DFT results

Crystal  Symmetry  Case  Theory  Lowest energy to swap two atoms with a machine-learned force field (MLFF-optimized cells, not reoptimized by DFT) [eV]  Lowest alternative site-ordering energy with the crystal as zero, by MLIP on cells optimised with the MLIP and not DFT (smallest cells, or any cell when clearly below zero) [meV/atom]
Gd3In5O12  P-3m1  pair: Gd In  a learned potential  -0.35  -1